Simulation summary

SrBiO$_2$(NO$_3$) (Cm), electron transport by r2SCAN with spin–orbit coupling => Seebeck coefficient at 300 K and a carrier concentration of 1e+18 cm⁻³ -628 μV/K, Seebeck coefficient at 300 K and a carrier concentration of 1e+19 cm⁻³ -430 μV/K, Seebeck coefficient at 300 K and a carrier concentration of 1e+20 cm⁻³ -240 μV/K, Seebeck coefficient at 300 K and a carrier concentration of 1e+21 cm⁻³ -92 μV/K
delafossite silver aluminium oxide (R$\bar{3}$m), mobile holes (h⁺) by r2SCAN with spin–orbit coupling => Seebeck coefficient at 300 K and a carrier concentration of 1e+18 cm⁻³ 760 μV/K, Seebeck coefficient at 300 K and a carrier concentration of 1e+19 cm⁻³ 562 μV/K, Seebeck coefficient at 300 K and a carrier concentration of 1e+20 cm⁻³ 364 μV/K, Seebeck coefficient at 300 K and a carrier concentration of 1e+21 cm⁻³ 172 μV/K